Q: What does vdW-DF-cx give for CoAgBi4 (P2_1/c, #14)?
A: The conventional cell volume is 307.6 Å³, the number of atoms in the cell is 12 and the volume per atom is 25.63 Å³.

Task: estimate the DFT (r2SCAN) result for lutetium orthotantalate (I4_1/a, #88).
Answer: conventional cell volume 286.3 Å³ and number of formula units Z 4

Q: What does hybrid DFT (HSE06) give for Nb3Ta2Mo (Amm2, #38)?
A: The conventional cell volume is 209.3 Å³, the number of atoms in the cell is 12 and the volume per atom is 17.45 Å³.

Q: What does PET-OMat-S (machine-learned potential) give for AlNb4Mo5 (P4/mmm, #123)?
A: The conventional cell volume (Z = 1) is 166.7 Å³.

Task: estimate the DFT (r2SCAN) result for TbNiGe3 (Cmmm).
Answer: conventional cell volume 357.8 Å³ and number of atoms in the cell 20

Task: estimate the SG4 result for Pb3Nb2O8 (R-3m, #166).
Answer: conventional cell volume (hexagonal axes, Z = 3) 621.6 Å³

Task: estimate the DFT (PBE) result for Cr4ReB5 (Cmcm, #63).
Answer: conventional cell volume 348.8 Å³, number of atoms in the cell 40 and volume per atom 8.720 Å³

Q: What does DFT (r2SCAN) give for CsAg2Cl3 (Cmcm, #63)?
A: The conventional cell volume (Z = 4) is 740.4 Å³.

Q: What does DFT (PBEsol) give for MgCu2Zn2O5 (R3m)?
A: The conventional cell volume (hexagonal axes) is 345.4 Å³, the number of atoms in the cell is 30 and the volume per atom is 11.51 Å³.

Q: What does DFT (PBE) give for CsLi2TaS4 (Ama2, #40)?
A: The conventional cell volume is 966.7 Å³ and the number of formula units Z is 4.

Task: estimate the r2SCAN+rVV10 result for OsI2F6 (P-1, #2).
Answer: conventional cell volume 341.8 Å³, number of atoms in the cell 18 and volume per atom 18.99 Å³

Q: What does DFT (PBEsol) give for stishovite (silicon(IV) oxide)?
A: The conventional cell volume (6 atoms) is 47.73 Å³.

Task: estimate the rVV10 result for HfZrPtSe6 (P3m1, #156).
Answer: conventional cell volume 222.3 Å³, number of formula units Z 1 and volume per atom 24.70 Å³

Q: What does r2SCAN+rVV10 give for TaReO6 (R-3, #148)?
A: The conventional cell volume (hexagonal axes, Z = 3) is 305.8 Å³.

Q: What does hybrid DFT (HSE06) give for titanium disulphide (P2_1/c, #14)?
A: The conventional cell volume (12 atoms) is 211.8 Å³.

Q: What does DFT (r2SCAN) give for K4CdZnSn2 (Cm, #8)?
A: The conventional cell volume (48 atoms) is 1759 Å³.

Task: estimate the HSEsol result for Ba3SiTeS4 (Pnma, #62).
Answer: conventional cell volume 1090 Å³ and number of atoms in the cell 36

Task: estimate the DFT (LDA) result for InGa2PAs2 (Imm2).
Answer: conventional cell volume 278.9 Å³ and number of atoms in the cell 12

Task: estimate the DFT (PBE) result for ScPtSi (P-62m).
Answer: conventional cell volume 147.9 Å³, number of formula units Z 3 and volume per atom 16.43 Å³

Task: estimate the rigid-ion Morse (force field) result for SnGeO4 (P-421m).
Answer: conventional cell volume 127.6 Å³ and number of atoms in the cell 12

Q: What does SevenNet-l3i5 (machine-learned potential) give for MgNbZnNi (F-43m, #216)?
A: The conventional cell volume (Z = 4) is 246.5 Å³ and the volume per atom is 15.41 Å³.

Q: What does SevenNet-0+D3(BJ) (machine-learned potential) give for In2SSe2 (Cm, #8)?
A: The conventional cell volume (10 atoms) is 274.9 Å³.

Q: What does r2SCAN+rVV10 give for Tl2MgCl3F (Immm, #71)?
A: The conventional cell volume (14 atoms) is 329.6 Å³.

Q: What does MS-PBEl give for HfWSi2C4 (P3m1)?
A: The conventional cell volume is 98.60 Å³ and the number of formula units Z is 1.